Calculated properties

Hf2NbAl (Cmcm) by HSE06 -> E_f -0.23 eV/atom
BrI4Li5 (P3m1, No. 156) by r²SCAN+rVV10 -> E_above_hull 10 meV/atom, cohesive energy 2.97 eV/atom, mass density 3.38 g cm⁻³, E_form (SOC) -1.416 eV/atom
RbKZrO3 (C2/c) by r2SCAN -> effective mass of holes at an angle of 9° to [10−1] 1.6 m_e, effective mass of holes at an angle of 4° to [101] 6.0 m_e
Cr4Mn2Ga3N3 (C2/c) by r2SCAN -> calculated bandgap 0.00 eV
C8H14K2O12 (P21/c, No. 14) by r²SCAN+rVV10 -> elastic stiffness C44 13.8 GPa, elastic stiffness C55 9.5 GPa, elastic stiffness C66 15.1 GPa, elastic stiffness C15 5.3 GPa, elastic stiffness C25 0.4 GPa, elastic stiffness C35 -1.0 GPa
AgS2Ti (R-3m, No. 166) by r2SCAN -> R at λ = 450 nm 23 %, R at λ = 550 nm 26 %, R at λ = 633 nm 33 %, R at λ = 650 nm 34 %
La4PoTe3 (Pm-3m, No. 221) by AM05+SOC (remark: doubtful: it includes the strain energy of another functional's geometry) -> E_mix (ref. LaPo and LaTe, both Fm-3m) 6.682 meV/atom
AmO4Rb2 (I4/mmm, No. 139) by r²SCAN shifted to the HSE06 gap -> static refractive index n(0) 2.12, electronic dielectric constant 4.49, RI at 589 nm 2.52, birefringence in the long-wavelength limit 0.326, birefringence Δn at 589 nm 0.977, direct absorption onset at α = 1 μm⁻¹ 2.00 eV
a-ZrO2 with a crystalline AlMo metal gate, with 2 O/nm² at the interface by r2SCAN (remark: a learned potential made the glass) -> work function of the separated electrode 4.660 eV, ideal work of separation with unrelaxed surfaces 2.842 J m⁻²
Y4ZnBi (F-43m) by r2SCAN -> density of states at the Fermi level 0.48 per eV per atom
CrRhCl6 (C2) by r²SCAN + spin-orbit coupling -> orbital moment of Cr with magnetisation in the [0.30 0 1] direction -0.017 Bohr magnetons, orbital moment of Rh with magnetisation in the [0.30 0 1] direction 0.006 Bohr magnetons, Cr orbital magnetic moment (spin quantization axis along b) -0.017 Bohr magnetons, Rh orbital magnetic moment (spin quantization axis along b) 0.000 Bohr magnetons
Ag2SeTe2 (R-3m, No. 166) by r²SCAN+rVV10 -> bulk modulus B 60 GPa
C16H11FO4 (P-1, No. 2) by r²SCAN+rVV10 -> E_above_hull 268 meV/atom, cohesive energy 5.31 eV/atom, mass density 1.57 g cm⁻³
MnGaF5·2H2O (Imma, No. 74) by r²SCAN+U -> electric field gradient (EFG) Vzz at manganese nuclei -3.05 ×10²¹ V/m², Mn-site field-gradient asymmetry parameter 0.57, size of the Mn NMR quadrupolar coupling CQ 24.3 MHz, Mn NQR frequency ν_NQR (highest line) 6.91 MHz, electric field gradient (EFG) Vzz at gallium nuclei 4.49 ×10²¹ V/m², Ga-site field-gradient asymmetry parameter 0.09
MgP2 (Pna21, No. 33) by r²SCAN shifted to the HSE06 gap -> refractive index along the a axis at 589 nm 2.75, RI at 589 nm (along b) 2.84, real part of the refractive index for E ∥ c at 589 nm 3.05
Co2HO6Te (P1, No. 1) by r²SCAN+U -> tellurium 5p occupation number per atom 1.3, centroid of the occupied Te 5p PDOS (E_VBM = 0) -5.95 eV, oxygen 2p occupation number per atom 5.0, centroid of the occupied O 2p PDOS (E_VBM = 0) -3.34 eV
SbAs3O6 (P21) by an optimally tuned hybrid with spin-orbit coupling -> calculated bandgap 5.65 eV
Ge3Hf5 (P63/mcm, No. 193) by r2SCAN -> axial thermal expansivity (1/a)(da/dT) at 300 K 5.6 ppm/K, axial thermal expansivity (1/b)(db/dT) at 300 K 5.6 ppm/K, linear thermal expansion coefficient along the c axis at 300 K 12.3 ppm/K
InN(10-10) [P63mc]/NbO2(100) [I41/a] interface by r²SCAN+rVV10 -> interface separation energy 1.82 J m⁻², shortest interatomic distance across the interface 1.91 Å, dipole potential step across the interface 0.63 eV
Co3Si (P63/mmc, No. 194), +3% biaxial strain parallel to (10-10), zero out-of-plane strain by PBEsol -> DOS near EF (about ±0.2 eV) 1.260 states/eV per atom, strain energy 34.17 meV/atom, average in-plane stress (σxx + σyy)/2 (tensile > 0) 16.63 GPa
TiSi(101)/Si(001) contact with Ga dopant atoms on interfacial Si sites, sheet concentration of 1.69×10¹⁴ atoms/cm² by HSE06 (remark: a nearly equal site gives another shift; an idealized interface; the same calculation in r2SCAN failed its lab check) -> ΦBn 0.56 eV, Schottky barrier height to p-type material, φBp 0.60 eV
Ge2MgO5 (P-1, No. 2), at 600 kelvin by r2SCAN -> median mean free path of heat-carrying phonons 14 nm, thermal-conductivity-weighted median phonon group velocity 3.8 km s⁻¹, median relaxation time of heat-carrying phonons 3.5 ps
SSeY (Immm, No. 71) by r²SCAN + spin-orbit coupling (remark: The undoped crystal's own electrons and holes change the coefficient by 10 μV/K or more up to 10¹⁸ per cm³ at 600 K and up to 10²⁰ at 900 K, and the second set's often at heavier doping and lower temperature too. Those values, of which some even have their sign reversed, hang on the gap, and on giving electrons and holes the same relaxation time. r2SCAN usually makes a gap too narrow. HSE06 gives these bands a gap of 1.24 eV) -> Seebeck tensor component Saa at 600 K without doping 716 μV K⁻¹, Seebeck tensor component Saa at 900 K without doping 552 μV K⁻¹, thermoelectric power of the undoped crystal parallel to the b axis at 600 K -673 μV K⁻¹, thermoelectric power of the undoped crystal parallel to the b axis at 900 K -492 μV K⁻¹, intrinsic Seebeck coefficient along the c axis at 600 K 370 μV K⁻¹, intrinsic Seebeck coefficient along the c axis at 900 K 462 μV K⁻¹
FeSi-type RhSn, neutral vacancy on the rhodium sublattice (VRh), Rh-rich regime by r2SCAN -> formation enthalpy 0.95 eV